First-principles data

According to r2SCAN meta-GGA, Cs2K2ZnAl3Si4 (space group Cmm2) has a total magnetic moment per formula unit of 0.00 μ_B.
At the r2SCAN meta-GGA level, Ca2Pd3Au (space group R-3m) shows a magnetic moment of 0.00 μB/formula unit.
At the r2SCAN+rVV10 level, MgSn2Bi2 (space group Cmc21) shows a net magnetic moment of 0.00 μB per formula unit.
At the MS0 level, CrO (chromous oxide) (space group P42/mmc) (remark: not the ground state) shows a net moment of 3.37 μB/formula unit.
At the r2SCAN+U level, VOF (space group Pmn21) shows a net magnetic moment of 2.00 μB per formula unit.
According to DFT (PBE), TaRuO4 (space group P21/c) (remark: another spin order may be lower) has a magnetic moment of 0.96 μB/formula unit.
According to DFT (PBEsol), ZnVO3 (space group Cmcm) has a total magnetic moment of 1.0 μB/formula unit.
At the DFT (PBEsol) level, Ce2MnN3 (space group Immm) shows a total magnetic moment per formula unit of 0.00 μB.
At the r2SCAN+rVV10 level, Hf2Te5 (space group C2/m) shows a total magnetic moment of 0.00 μB per formula unit.
At the r2SCAN meta-GGA level, La2Ir3AgAs4 (space group P-4m2) shows a magnetic moment of 0.00 μB/formula unit.
At the B3LYP level, C15 ScCo2 (remark: in its own antiferromagnetic order) shows a magnetic moment of 0.00 μB per formula unit.
According to r2SCAN meta-GGA, NiNb2N4 (space group P4122) has a net moment per formula unit of 0.00 μB.
At the r2SCAN+D4 level, Cd2OF2 (space group I-42d) shows a net magnetic moment of 0.00 μB/formula unit.
According to r2SCAN meta-GGA, NaSrIrH6 (space group F-43m) has a total magnetic moment of 0.00 μB per formula unit.
According to r2SCAN meta-GGA, Na3(CN2)(N3) (space group Cm) has a total magnetic moment of 0.00 μB/formula unit.
At the DFT (PBE) level, RbCuO2 (space group Cmcm) shows a net magnetic moment of 0.00 μB per formula unit.
According to HSE06 hybrid DFT, α-Sr2VO4 has a total spin moment per formula unit of 0.00 μB.
At the r2SCAN meta-GGA level, Na3Sr5Nb4V4O24 (space group C2) shows a total spin moment of 5.00 μB/formula unit.
At the DFT (PBEsol) level, MnFe2SiGe (space group Pm) (remark: another spin order may be lower) shows a magnetic moment per formula unit of 4.68 μB.
At the r2SCAN meta-GGA level, AcNi4Pb (space group Cmmm) shows a magnetic moment of 0.00 μB per formula unit.
According to r2SCAN meta-GGA, WRe4OsC3 (space group Cmc21) has a net magnetic moment of 0.00 μB per formula unit.
According to HSE06 hybrid DFT, SrB5C2N2H3 (space group Cm) has a net magnetic moment of 0.00 μB per formula unit.
At the r2SCAN meta-GGA level, Th2Fe2In (space group I4/mmm) shows a total magnetic moment per formula unit of 4.52 μB.
According to r2SCAN meta-GGA, Mg7Pt2Au2 (space group Imm2) has a total magnetic moment of 0.00 μB per formula unit.